DFT results

Q: What does r²SCAN give for orthorhombic Sc2RbF7 in Cmmm?
A: The net spin moment is 0.0 μB per atom.